First-principles data

| Formula | Symmetry | Functional | Result |
|---|---|---|---|
| Li2Pd | P6/mmm | r2SCAN meta-GGA | mean Bader basin volume (Li) 3.6 Å³; mean Bader basin volume (Pd) 34.3 Å³ |
| SrWF6 | #148 | r2SCAN+U | mean Bader basin volume (Sr) 17.9 Å³; mean Bader basin volume (W) 11.4 Å³; mean Bader basin volume (F) 17.6 Å³ |